DFT results

| Crystal | Space group | System | Theory | Enthalpy of formation [eV per atom] | expt. |
|---|---|---|---|---|---|
| monoclinic TaVCo2Ni2Si6 | #6 | superlattice period 2 + 2 | SevenNet-l3i5 (machine-learned potential) | -0.42 | - |
| orthorhombic indium aluminum sulfide InAlS3 | #36 | - | r²SCAN+rVV10 | -0.94 | - |
| βII-lithium zinc silicate | - | - | r²SCAN | -2.50 | - |
| cubic mercuric fluoride | - | - | r²SCAN+D4 | -1.64 | formation enthalpy = -422.6 kJ/mol (cubic, 298 K) |
| tetragonal SrRhSn intermetallic | #129 | - | BEEF-vdW | -0.61 | - |
| orthorhombic tungsten nickel boride WNiB | #62 | - | r²SCAN | -0.37 | - |
| monoclinic thallium copper fluoride TlCu2F4 | #15 | - | r²SCAN+U | -1.69 | - |
| monoclinic calcium neodymium uranium nitride Ca3Nd2UN6 | #12 | - | r²SCAN | -1.53 | - |